DFT results

DFT (r2SCAN) run on Al4SiAs2Te (I-4) finished: total magnetic moment = 0.00 μB per formula unit
DFT (r2SCAN) run on monoclinic Mo2Ag2O7 finished: magnetic moment = 0.00 μB per formula unit
DFT (r2SCAN) run on CaZnOS (P3m1) finished: net magnetic moment = 0.00 μB/formula unit
WC run on ZnMn3C (Pm-3m, cubic) finished: total spin moment = 7.12 μB per formula unit